First-principles data

[r2SCAN+rVV10] tetragonal molybdenum dioxide (100) grown on cubic rubidium fluoride (100): shortest distance across = 2.92 Å, interface dipole = 0.33 eV
[r²SCAN] LaPd2Si2 [I4/mmm]: plasma energy = 5.2 eV, root mean square Fermi speed = 0.66 ×10⁶ m/s, states of both spins at Fermi level = 0.44 per eV per atom, electron phonon coupling lambda = 0.41, transport electron phonon coupling = 0.43, phonon energy below which half of the transport coupling lies = 12 meV
[r2SCAN+rVV10] WMoTeSeS2 [P3m1], T = 600 K: median speed (heat carriers along the best direction) = 2.3 km/s, median lifetime (heat carriers along the best direction) = 18 ps
[r2SCAN with HSE06 band edges] wolframite-type MgWO4, magnesium antisite on the tungsten site (MgW): transition level above valence band (-3/-4) = 3.68 eV, transition level below conduction band (-3/-4) = 1.17 eV
[r²SCAN] Ba6PtAu2P [R3]: plasma frequency = 1.40 eV, rms Fermi velocity = 1.80 ×10⁵ m/s, resistivity times mean free path = 49.3 ×10⁻¹⁶ Ω m², lowest plasma frequency = 1.24 eV, highest plasma frequency = 1.66 eV, resistivity times mean free path along best axis = 38.0 ×10⁻¹⁶ Ω m²
[r2SCAN+SOC] fluorite-type HgF2, electrons as charge carriers: Seebeck coefficient at 600 K (doping 1e+18 per cm³) = -436 μV/K, Seebeck coefficient at 600 K (doping 1e+19 per cm³) = -243 μV/K, Seebeck coefficient at 600 K (doping 1e+20 per cm³) = -87 μV/K
[r2SCAN+rVV10] C12H24Si3 [Fdd2]: bulk modulus = 9 GPa
[r²SCAN] TmIr3B2 [P6/mmm], (0001) surface, ending in half a plane of TmB2 over 3 Ir: outer atoms move out from slab middle (Tm) = -0.10 Å, outer atoms move out from slab middle (B) = -0.29 Å